First-principles data

crystal	symmetry	method	result	observed
tetragonal Ni4BaAs3	P4/mmm, no. 123	r2SCAN	spectral extent of optical hyperbolicity 0.08 eV; ⟨ε2^inter⟩ (800–2500 nm) 29	-
urusovite (CuAlO5As)	-	r2SCAN	E_hull 0.0 meV per atom; cohesion energy 4.89 eV atom⁻¹; density ρ 3.92 g/cm3	density 3.93 g/cm³ (urusovite, calculated from X-ray cell)
orthorhombic BiRa2CsO5	Immm, no. 71	r2SCAN	E_hull 0.0 meV per atom; cohesion energy 4.21 eV atom⁻¹; density ρ 7.87 g/cm3; formation energy with SOC -1.924 eV atom⁻¹	-
monoclinic Ga2Cu4YCaSr4O14	C2, no. 5	r2SCAN	volume 13 Å3/atom	-